1. Sr2HfTiO6 (I4/m, No. 87), point defect Bi_Hf, 1 in 4: DFT-PBE (remark: doubtful) net μ_spin per cell 0.111 μB, highest spin moment of any atom 0.039 μB
2. Li8PbO6 (R-3, No. 148), point defect Va_Li⁰ (3-fold site), 30-atom cell: DFT-PBEsol net μ_spin per cell 0.998 μB, highest spin moment of any atom 0.122 μB
3. ordered Al0.5In0.5N (R3m, No. 160), point defect Va_In⁰, 28-atom cell: DFT-r2SCAN net μ_spin per cell 3 μB, highest spin moment of any atom 0.593 μB
4. ordered GaTe0.75S0.25 (P1, No. 1), point defect Fe_Ga (site 4 of 4), 1 in 16: rVV10 (remark: doubtful: the moment doesn't fit the electron count, so bands are partly filled on this k-mesh) net μ_spin per cell 3.997 μB, highest spin moment of any atom 2.998 μB